Calculations on V5MnOs4 in P4/mmm with DFT (PBEsol) (remark: without LO-TO splitting) yield a top zone-centre optical mode of 310 cm⁻¹.
Calculations on TaCuGe in P4/nmm with SevenNet-l3i5 (machine-learned potential) (remark: without LO-TO splitting) yield a top zone-centre optical mode of 260 cm⁻¹.